Simulation summary

Compound & Symmetry & Theory & Share of polar phonons in the pure crystal's scattering of electrons at 300 K [%] & Ratio of the best axis's peak power factor with electrons at 300 K by AMSET to the worst axis's at that doping & Peak power factor with electrons at 300 K by AMSET along the best axis [μW/(cm K²)] & Conductivity with 10¹⁹ electrons per cm³ at 300 K by AMSET [S/cm] & Mobility with 10¹⁹ electrons per cm³ at 300 K by AMSET [cm²/(V s)] \\
\hline
tetragonal Cu2GaAlSe4 & I-4 & AMSET without the carriers' screening of phonons (r2SCAN's bands fitted to HSE06's, with spin-orbit coupling) & 95 & 1.0 & 5.0 & 468 & 292 \\
tetragonal K2BeSnTe4 & I-42m & AMSET without the carriers' screening of phonons (r2SCAN's bands fitted to HSE06's, with spin-orbit coupling) & 99 & 6.6 & 3.3 & 38 & 23 \\